Computed values

cubic NaI(110)/orthorhombic CsS(101), coincidence cell 2 was studied in r²SCAN+rVV10, where its work of separation per unit area equals 0.254 J m-2, its minimum interfacial distance equals 2.76 angstrom and its interface dipole potential equals 2.52 eV.
Within r²SCAN+rVV10, cubic Al(111)/orthorhombic WP2(010), coincidence cell 2 is found to have a work of separation per unit area of 1.64 J m-2, a minimum interfacial distance of 2.35 angstrom and a Φ(Al) − Φ(WP2) of -0.936 eV.
TiO2(101) (P4_2/mnm)/hexagonal PrBr3(10-10) was studied in r²SCAN+rVV10, where its work of separation per unit area equals 0.620 J m-2, its minimum interfacial distance equals 2.50 angstrom and its interface dipole potential equals -0.0673 eV.
Within r²SCAN+rVV10, cubic SrF2(111)/orthorhombic LaOS(110) is found to have a work of separation per unit area of 0.480 J m-2, a minimum interfacial distance of 2.46 angstrom and an interface dipole potential of -0.0472 eV.
Within r²SCAN+rVV10, Mo(110) on Nb2O5(111) (B-type pentoxide structure) (remark: this method failed a lab check: a work of adhesion's change between two substrates) is found to have an interface separation energy of 1.96 J m-2, a work of adhesion (capped at twice the metal surface energy) of 1.96 J m-2 and a θc of 115 deg.
TiO2(112) (I4_1/amd)/orthorhombic ZrGeTe4(010) was studied in r²SCAN+rVV10, where its work of separation per unit area equals 0.194 J m-2, its minimum interfacial distance equals 3.06 angstrom and its interface dipole potential equals 0.723 eV.
Fm-3m CoSi2(110) on Cmcm NiB(111) was studied in r²SCAN+rVV10, where its work of separation per unit area equals 3.45 J m-2, its minimum interfacial distance equals 1.98 angstrom and its Φ(CoSi2) − Φ(NiB) equals -0.30 eV.
Within r²SCAN+rVV10, cubic HoAs(100)/cubic TiN(100), coincidence cell 2 is found to have a work of separation per unit area of 1.11 J m-2, a minimum interfacial distance of 2.60 angstrom and a Φ(HoAs) − Φ(TiN) of 1.31 eV.